First-principles data

| formula | symmetry | functional | result |
|---|---|---|---|
| AgAlGeSeS3 | P1 | HSE06 | unit-cell volume (Z = 1) 162.2 Å³ |
| AuGaPPd$_{4}$ | P4/mmm | r2SCAN | unit cell volume (Z = 1) 106.7 Å³; volume per atom 15.24 Å³ |
| Mg4STe3 | Amm2 | PBEsol | cell volume V 485.2 Å³; number of formula units Z 2; volume per atom 30.32 Å³ |
| AsBa$_{2}$ | I4/mmm | r²SCAN+rVV10 | volume of the conventional unit cell (Z = 4) 444.0 Å³ |